First-principles data

orthorhombic Zn2Rh2Sr3 (Pbcm) by DFT-r2SCAN → unit cell volume (Z = 4) 692.7 Å³
orthorhombic TiRb2F5 (Immm) by CHGNet 0.3.0 (machine-learned potential) → unit cell volume 312.1 Å³, number of formula units Z 2, volume per atom 19.51 Å³